CdCON₂H₄Cl₂ [No. 2], antisite O on the N sublattice, site multiplicity 2, Wyckoff letter i, coordinates 0.23, 0.84, 0.42 / r²SCAN+rVV10 with HSE06 band edges / photoluminescence linewidth at 300 K for recombination of a valence-band hole with the defect in charge state 0: 0.70 eV
NH₄MgPO₄·6H₂O [No. 31], Li replacing Mg / r²SCAN+rVV10 with HSE06 band edges (remark: further charges may be stable) / emission FWHM at 300 K for electron capture in charge state 0: 1.43 eV
double perovskite Sr₂NdTaO₆, Li replacing Sr / r²SCAN with HSE06 band edges / emission FWHM at 300 K for electron capture in charge state 0: 0.70 eV
K3Na2SnP3 [Cmce], Ni on Sn's site / r²SCAN+rVV10 with HSE06 band edges / photoluminescence linewidth at 300 K for recombination of a valence-band hole with the defect in charge state -1: 0.30 eV
alpha-Si₃N₄, Ga replacing Si, 6c site (0.09, 0.83, 0.29) / DD-RSH-CAM (remark: further charges may be stable) / emission FWHM at 300 K for electron capture in charge state 0: 0.71 eV
TiGeO₄ [No. 14], vacancy on the O sublattice, Wyck. 4e, frac. coords [0.35, 0.7, 0.66] / r²SCAN with HSE06 band edges (remark: further charges may be stable) / photoluminescence linewidth at 300 K for recombination of a valence-band hole with the defect in charge state 0: 0.69 eV
Cu2AlBS4 [I-4], Si on B's site / r²SCAN with HSE06 band edges / photoluminescence linewidth at 300 K for recombination of a valence-band hole with the defect in charge state -1: 0.47 eV
BaNiO₂ [No. 63], vacancy on the Ni sublattice / r²SCAN with HSE06 band edges (remark: further charges may be stable) / emission FWHM at 300 K for electron capture in charge state -1: 0.39 eV